Calculated properties

r2SCAN+rVV10 predicts that alpha-Y2TiO5 has a magnetization M of 0.00 μ_B/atom.
r2SCAN+rVV10 predicts that P2 Se6 Zr1 (No. 146) has a magnetization M of 0.00 μ_B/atom.
LDA (VWN) gives Au1 Co1 Rh1 (No. 129) a magnetization M of 0.63 μ_B/atom.
optPBE-vdW gives Na2 Sc1 Se4 Ti1 (No. 10) a magnetization M of 0.12 μ_B/atom.
r2SCAN+U gives BiNi2InO6 (R3) a magnetization M of 0.00 μ_B/atom.
r2SCAN+rVV10 gives WTeSe (Cm) a magnetization M of 0.00 μ_B/atom.
r2SCAN+U predicts that HgNiO2 (R-3m) has a magnetization M of 0.00 μ_B/atom.
r2SCAN+rVV10 gives Ag1 Ca2 Hg2 O6 Y1 (No. 11) a magnetization M of 0.00 μ_B/atom.
r2SCAN gives delta′-Ti2N a magnetization M of 0.00 μ_B/atom.
PBEsol predicts that Al2 In1 N3 (No. 36) has a magnetization M of 0.00 μ_B/atom.
r2SCAN predicts that Gd1 Mo2 O8 Tl1 (No. 164) has a magnetization M of 0.58 μ_B/atom.
r2SCAN predicts that Co1 Cu3 Nb4 Ti4 W4 (No. 215) has a magnetization M of 0.10 μ_B/atom.
r2SCAN predicts that a Co1 La1 O3(1 0 0) slab (No. 62) (thickness t = 8.0 Å) has a magnetization M of 0.50 μ_B/atom.
r2SCAN+U+rVV10 gives Br6 Rb2 W1 (No. 12) a magnetization M of 0.00 μ_B/atom.
r2SCAN gives Cu2 Hg1 O8 Ra2 Tl2 (No. 107) a magnetization M of 0.00 μ_B/atom.
HSE06 predicts that Tl2MnSnSe4 (I-42m) (on the lattice of Tl2MnSnTe4) has a magnetization M of 0.00 μ_B/atom.
r2SCAN gives Ba3Sr4O7 (Immm) a magnetization M of 0.00 μ_B/atom.
r2SCAN gives Ge1 Ir1 Pt1 Sb1 Zr2 (No. 25) a magnetization M of 0.00 μ_B/atom.
r2SCAN+SOC gives Heusler Co2FeSi (under biaxial strain of +2.25% in the (001) plane) a magnetization M of 1.50 μ_B/atom. Experiment gives unstrained Co2FeSi (full Heusler, Fm-3m) a saturation moment per atom of 1.48 μB.
r2SCAN predicts that Al1 Au1 Mn1 (No. 123) has a magnetization M of 1.22 μ_B/atom.
r2SCAN+rVV10 predicts that Cl5 Li1 Pu1 Rb1 (No. 15) has a magnetization M of 0.62 μ_B/atom.
r2SCAN+rVV10 predicts that Pd3 Ru2 Sb5 (No. 31) has a magnetization M of 0.00 μ_B/atom.
AM05 predicts that a slab cut parallel to the (101) plane of Co1 Fe4 Si1 (thickness: approx. 11 Å, indexing: ordered cell, substitution: Ni for outermost Fe) has a magnetization M of 1.36 μ_B/atom.
revPBE+D3 predicts that chalcocyanite (CuSO4) (remark: in its own antiferromagnetic order) has a magnetization M of 0.00 μ_B/atom.
r2SCAN gives Cd3 In2 Mn1 Rh6 (No. 65) a magnetization M of 0.40 μ_B/atom.
PBE0-1/3 predicts that murdochite-type Mg6MnO8 (uniaxial [001] strain of +1%) has a magnetization M of 0.20 μ_B/atom.
r2SCAN+U predicts that Mg3 Ni3 O8 Pd1 (No. 166) has a magnetization M of 0.00 μ_B/atom.
r2SCAN+U predicts that LiNpF6 (C2/m) has a magnetization M of 0.25 μ_B/atom.
r2SCAN+SOC predicts that Al1 Co1 Ge1 (No. 129) (under biaxial strain of +2% in the (110) plane) has a magnetization M of 0.20 μ_B/atom.
PBEsol+U gives TlNiAlF6 (P312) (+3.6% biaxial strain in the (0001) plane) a magnetization M of 0.22 μ_B/atom.
PBEsol gives As2 S1 Sc3 (No. 71) a magnetization M of 0.00 μ_B/atom.
r2SCAN predicts that Pt3 Sr2 (No. 64) has a magnetization M of 0.00 μ_B/atom.